DFT results

V<sub>2</sub>SnSrO<sub>8</sub> (space group P-3m1); DFT-PBEsol (remark: doubtful); hole mass (harmonic mean over directions): 1.949 m_e
Be<sub>2</sub>KBO<sub>3</sub>Cl<sub>2</sub> (space group R32); DFT-PBEsol; hole mass (harmonic mean over directions): 1.963 m_e
C<sub>4</sub>H<sub>12</sub>F<sub>4</sub>O<sub>2</sub>S<sub>2</sub>Ge<sub>2</sub> (space group P-1), under 4.5 GPa; rVV10; hole mass (harmonic mean over directions): 1.871 m_e
Ca<sub>2</sub>AsI (space group P3m1), under +1.12% shear between [0001] and [1-100]; DFT (r2SCAN) (remark: doubtful); hole mass (harmonic mean over directions): 1.084 m_e
InLiCs<sub>2</sub>I<sub>4</sub> (space group P2/m); DFT (r2SCAN) (remark: doubtful); hole mass (harmonic mean over directions): 0.894 m_e
ordered Mo<sub>0.5</sub>W<sub>0.5</sub>O<sub>3</sub> (space group Cmm2); DFT (r2SCAN) (remark: doubtful); hole mass (harmonic mean over directions): 1.678 m_e
Rb2CdF2I2 (space group I4/mmm); r2SCAN+D3(BJ) (remark: doubtful); hole mass (harmonic mean over directions): 1.553 m_e
SnMgPSb (space group I2<sub>1</sub>2<sub>1</sub>2<sub>1</sub>), at the lattice parameters of MgSnPAs; DFT-PBEsol; hole mass (harmonic mean over directions): 0.194 m_e
C<sub>19</sub>H<sub>14</sub>F<sub>6</sub>N<sub>2</sub> (space group P-1), under 1.5 GPa; HSE06+D3 (remark: doubtful); hole mass (harmonic mean over directions): 3.976 m_e
W2CdSrO8 (space group I-4, no. 82); DFT (r2SCAN) (remark: doubtful); hole mass (harmonic mean over directions): 2.368 m_e
Al<sub>2</sub>MnS<sub>2</sub>Se<sub>2</sub> (space group P1); DFT (r2SCAN) (remark: doubtful: two programs disagree under PBEsol); hole mass (harmonic mean over directions): 1.264 m_e
TlLuSSe (space group P-6m2); optB88-vdW (remark: doubtful: the cell isn't fully relaxed); hole mass (harmonic mean over directions): 0.308 m_e